DFT results

Q: What does r²SCAN+rVV10 give for Rb₂CrCl₆ in No. 139?
A: The unit cell volume (18 atoms) is 464.4 Å³ and the volume per atom is 25.80 Å³.

Task: estimate the r2SCAN result for CuSn₂ in No. 58.
Answer: volume of the unit cell (Z = 2) 133.8 Å³

Task: estimate the r2SCAN result for face-centered cubic Zr.
Answer: unit-cell volume (4 atoms) 93.32 Å³

Q: What does r2SCAN give for AlIrAgCu in No. 156?
A: The unit-cell volume (4 atoms) is 57.56 Å³ and the volume per atom is 14.39 Å³.

Task: estimate the r²SCAN+rVV10 result for RbLi2Br2Cl in Cmcm.
Answer: volume of the unit cell (Z = 4) 645.6 Å³

Q: What does PBEsol give for TiSiO₄ in No. 186?
A: The unit cell volume (12 atoms) is 249.2 Å³ and the volume per atom is 20.77 Å³.

Q: What does TM give for Pb₄CdSe₅ in No. 87?
A: The cell volume (20 atoms) is 552.5 Å³ and the volume per atom is 27.62 Å³.

Q: What does r2SCAN give for Sr₃P₂O₂S₆ in No. 164?
A: The conventional cell volume is 294.1 Å³ and the number of atoms in the cell is 13.

Task: estimate the PBEsol result for RuCo in No. 65.
Answer: cell volume 49.36 Å³, number of atoms in the cell 4 and volume per atom 12.34 Å³

Q: What does PET-MAD-S 1.6 (machine-learned potential) give for Ni₄V₂Ge₅ in No. 72?
A: The cell volume V is 605.1 Å³ and the number of formula units Z is 4.

Task: estimate the r2SCAN result for L12 TiZn3 in Pm-3m.
Answer: unit cell volume 58.33 Å³, number of atoms in the cell 4 and volume per atom 14.58 Å³

Q: What does PET-OMAD-S (machine-learned potential) give for CuIn₄ in No. 139?
A: The unit-cell volume is 220.2 Å³ and the number of atoms in the cell is 10.

Q: What does HSE06+D3(BJ) give for AsPTe₃ in No. 10?
A: The volume of the conventional unit cell (Z = 2) is 248.6 Å³.

Q: What does r2SCAN give for LuAu₃Sc₂O₆ in No. 193?
A: The cell volume V is 346.1 Å³ and the number of formula units Z is 2.

Q: What does r2SCAN give for Hf₂Ni₅Ir in No. 55?
A: The cell volume (Z = 2) is 209.9 Å³ and the volume per atom is 13.12 Å³.

Q: What does r²SCAN+rVV10 give for CoBr₂ in No. 164?
A: The unit cell volume is 73.08 Å³ and the number of atoms in the cell is 3.

Q: What does HSE06 give for IrNiFe2Ag3 in Cm?
A: The volume of the conventional unit cell is 213.1 Å³ and the number of atoms in the cell is 14.

Task: estimate the r2SCAN result for NbRu₈ in No. 139.
Answer: cell volume V (Z = 2) 253.6 Å³

Task: estimate the PBE result for Ag₂Se₇S₈ in No. 5.
Answer: unit cell volume (34 atoms) 909.5 Å³

Task: estimate the GFN1-xTB (tight binding) result for InGaAlSbP₄ in No. 6.
Answer: unit cell volume (8 atoms) 176.5 Å³

Q: What does r²SCAN+rVV10 give for KNa2SbSe4 in I-42m?
A: The volume of the conventional unit cell is 484.6 Å³, the number of formula units Z is 2 and the volume per atom is 30.29 Å³.

Task: estimate the MACE-MPA-0 (machine-learned potential) result for NaAlTe2 in I4/mcm.
Answer: unit cell volume 473.7 Å³, number of atoms in the cell 16 and volume per atom 29.61 Å³

Task: estimate the vdW-DF3-opt2 result for Sc₅SbTe₄ in No. 87.
Answer: cell volume (20 atoms) 499.0 Å³ and volume per atom 24.95 Å³

Q: What does vdW-DF2 give for Ba₆Al₄(B₆O₁₃)(B₆O₁₄)(BO₃)₂ in No. 2?
A: The unit-cell volume is 1509 Å³ and the number of atoms in the cell is 114.

Task: estimate the PBEsol result for WRuCo₄ in No. 216.
Answer: unit cell volume 274.8 Å³ and number of formula units Z 4

Task: estimate the LDA result for Sn₂Te₂Se in No. 12.
Answer: volume of the conventional unit cell 283.0 Å³, number of formula units Z 2 and volume per atom 28.30 Å³

Task: estimate the WC result for InSb.
Answer: unit cell volume 281.8 Å³, number of atoms in the cell 8 and volume per atom 35.23 Å³

Task: estimate the LDA result for Zr₃S₄ in No. 65.
Answer: cell volume V (14 atoms) 257.8 Å³

Task: estimate the r²SCAN+rVV10 result for Al₂HfS₄ in No. 164.
Answer: unit cell volume (7 atoms) 154.4 Å³

Task: estimate the PBE result for TiVC in P3m1.
Answer: volume of the unit cell (Z = 1) 35.79 Å³ and volume per atom 11.93 Å³

Task: estimate the PET-OMat-S (machine-learned potential) result for CaPtAs2 in Cmcm.
Answer: volume of the unit cell (16 atoms) 341.6 Å³

Q: What does r2SCAN give for Ni₂Ge in No. 194?
A: The volume of the conventional unit cell is 69.00 Å³ and the number of formula units Z is 2.